First-principles data

With r2SCAN meta-GGA, we obtain for Cu2NiInS4 (space group I-42m, #121) a Ni–S nearest-neighbor distance of 2.22 Å, a Cu–S nearest-neighbor distance of 2.28 Å and an In–S nearest-neighbor distance of 2.49 Å. Calculations on YCrSnO6 (space group Cc, #9) with r2SCAN+U yield a Cr–O nearest-neighbor distance of 1.81 Å, a Sn–O nearest-neighbor distance of 2.02 Å and an Y–O nearest-neighbor distance of 2.22 Å. With r2SCAN+rVV10, we obtain for CrW2Se4S2 (space group Pc, #7) a Cr–S nearest-neighbor distance of 2.36 Å and a W–Se nearest-neighbor distance of 2.52 Å. Calculations on Sr2Sn3 (space group P4/mbm) with r2SCAN meta-GGA yield a Sn–Sn nearest-neighbor distance of 2.89 Å and a Sr–Sn nearest-neighbor distance of 3.37 Å. With r2SCAN meta-GGA, we obtain for ScHf2Zn2 (space group Cmcm) a Hf–Zn nearest-neighbor distance of 2.77 Å and a Sc–Zn nearest-neighbor distance of 2.89 Å. Calculations on La2Si2O7 (space group P21/c, #14) with r2SCAN meta-GGA yield a Si–O nearest-neighbor distance of 1.62 Å and a La–O nearest-neighbor distance of 2.38 Å. Calculations on Cu11In9 (space group P2/m, #10) with r2SCAN meta-GGA yield a Cu–Cu nearest-neighbor distance of 2.48 Å and a Cu–In nearest-neighbor distance of 2.60 Å. With r2SCAN meta-GGA, we obtain for Y6C2NTe3 (space group C2/m, #12) an Y–C nearest-neighbor distance of 2.56 Å, an Y–N nearest-neighbor distance of 2.56 Å and an Y–Te nearest-neighbor distance of 3.09 Å. With r2SCAN+rVV10, we obtain for CaLaY2As4 (space group P2/m, #10) an Y–As nearest-neighbor distance of 2.91 Å, a Ca–As nearest-neighbor distance of 3.02 Å and a La–As nearest-neighbor distance of 3.03 Å. Calculations on La4ZrP5 (space group I4) with r2SCAN+rVV10 yield a Zr–P nearest-neighbor distance of 2.74 Å and a La–P nearest-neighbor distance of 2.92 Å. Calculations on Sr2Pd4BiSb3 (space group P-4m2, #115) with r2SCAN meta-GGA yield a Pd–Sb nearest-neighbor distance of 2.63 Å, a Pd–Bi nearest-neighbor distance of 2.77 Å and a Sr–Pd nearest-neighbor distance of 3.48 Å. Calculations on WTc2Se4 (space group P1, #1) with r2SCAN meta-GGA yield a Tc–Se nearest-neighbor distance of 2.48 Å and a W–Se nearest-neighbor distance of 2.53 Å.